DFT results

With HSE06, we obtain for orthorhombic CdP2 (cadmium diphosphide) (space group Pna21) a cell volume V of 281.5 Å³, a number of atoms in the cell of 12 and a volume per atom of 23.46 Å³.

Calculations on ZnCdS2 (space group P4/mmm) with HSE06 yield a conventional cell volume (4 atoms) of 74.02 Å³ and a volume per atom of 18.50 Å³.

Calculations on tetragonal ZnO (zinc oxide) (space group P42/mmc) with HSE06 yield a volume of the unit cell of 47.94 Å³ and a number of formula units Z of 2.

Calculations on orthorhombic Hf2ZrPb3 (space group Cmmm) with PET-OMat-S (machine-learned potential) yield a conventional cell volume (Z = 2) of 288.2 Å³.

Calculations on trigonal SrSi2 (strontium disilicide) (space group P-3m1) with LDA yield a conventional cell volume of 66.47 Å³ and a number of atoms in the cell of 3.

Calculations on rhombohedral Ni3AsO4F3 (space group R3) with PBE+U yield a volume of the conventional unit cell (hexagonal axes, Z = 3) of 493.7 Å³.

Calculations on orthorhombic ZnSbInS4 (space group Imma) with r²SCAN yield a cell volume V (28 atoms) of 633.4 Å³.

With r2SCAN+rVV10, we obtain for cubic Sc3AlH (space group Pm-3m) a volume of the conventional unit cell of 86.60 Å³, a number of atoms in the cell of 5 and a volume per atom of 17.32 Å³.

Calculations on monoclinic La2Ru (space group C2/m) with r2SCAN+rVV10 yield a conventional cell volume of 361.2 Å³, a number of atoms in the cell of 12 and a volume per atom of 30.10 Å³.

Calculations on orthorhombic In2AuSb3 (space group Imm2) with r2SCAN+rVV10 yield a unit cell volume of 389.6 Å³ and a number of formula units Z of 2.

Calculations on trigonal CsKGe2Sb2 (space group P3m1) with PBEsol yield a unit cell volume (6 atoms) of 199.1 Å³.

With PBEsol, we obtain for rhombohedral InAsSnS (space group R3m) a unit cell volume (hexagonal axes, 12 atoms) of 319.0 Å³.

Calculations on RbY(TeO3)2 (space group Pnma) with revPBE+D3 yield a unit cell volume (40 atoms) of 718.8 Å³.

Calculations on Ba2Ca6Zn3Ag (space group I4mm) with r²SCAN yield a cell volume (24 atoms) of 797.3 Å³.

With r²SCAN, we obtain for monoclinic Y4RhGa (space group C2/c) a volume of the conventional unit cell (Z = 4) of 632.9 Å³.

With r2SCAN+D3(BJ)-ATM, we obtain for KAsF6 (space group R-3m) a conventional cell volume (hexagonal axes, 24 atoms) of 330.6 Å³ and a volume per atom of 13.77 Å³.

With r²SCAN, we obtain for triclinic Ca4Zr4Ge7BO28 (space group P1) a conventional cell volume (Z = 1) of 578.6 Å³.

Calculations on white tin (tin) with r²SCAN yield a unit-cell volume of 110.4 Å³, a number of atoms in the cell of 4 and a volume per atom of 27.60 Å³.

With PBEsol, we obtain for orthorhombic La3Ni2Sn7 (space group Cmmm) a volume of the conventional unit cell (24 atoms) of 574.8 Å³.

Calculations on orthorhombic ZrMoGa3 (space group Cmme) with r²SCAN yield a unit-cell volume of 334.0 Å³ and a number of atoms in the cell of 20.

With rev-vdW-DF2, we obtain for rhombohedral Ge3Sn11 (space group R3m) a volume of the unit cell (hexagonal axes, Z = 3) of 1447 Å³.

With HSE06, we obtain for monoclinic Cd3AlGa2Sb3Te3 (space group Cm) a unit cell volume of 766.6 Å³ and a number of atoms in the cell of 24.

With r²SCAN, we obtain for tetragonal Mg12ZnIn3 (space group P4/mmm) a cell volume V (Z = 1) of 345.8 Å³ and a volume per atom of 21.61 Å³.

With TM, we obtain for trigonal Ca2YSe3 (space group P-3m1) a volume of the conventional unit cell of 148.6 Å³ and a number of atoms in the cell of 6.

With r²SCAN, we obtain for tetragonal CaPt5P (space group P4/mmm) a cell volume V (Z = 1) of 112.7 Å³.

Calculations on triclinic Tl3InSn3O12 (space group P-1) with HSEsol yield a unit-cell volume of 470.8 Å³, a number of formula units Z of 2 and a volume per atom of 12.39 Å³.

Calculations on orthorhombic Ba4BiS2 (space group Cmcm) with r²SCAN yield a cell volume V of 1110 Å³ and a number of formula units Z of 4.

With r2SCAN+rVV10, we obtain for tetragonal Cs2TaSeBr5 (space group I4mm) a unit cell volume (Z = 2) of 607.0 Å³.

With r²SCAN, we obtain for monoclinic HgIr2Se4 (space group P21/m) a unit-cell volume (14 atoms) of 350.7 Å³.

Calculations on tetragonal La2YSb2 (space group P4/mbm) with PET-OMAD-S (machine-learned potential) yield a unit cell volume (10 atoms) of 306.4 Å³.

Calculations on tetragonal CrCo2In (space group I4/mmm) with HSE06 (remark: doubtful) yield a cell volume of 126.0 Å³ and a number of atoms in the cell of 8.

Calculations on orthorhombic Pt5Cu (space group Cmmm) with PBEsol yield a unit cell volume of 174.0 Å³ and a number of formula units Z of 2.